Task: estimate the r²SCAN result for monoclinic Li2CuTaO4 (space group P2/c, monoclinic).
Answer: calculated density 6.35 g/cc, energy above the convex hull of competing phases 25 meV per atom and cohesive energy 5.62 eV atom⁻¹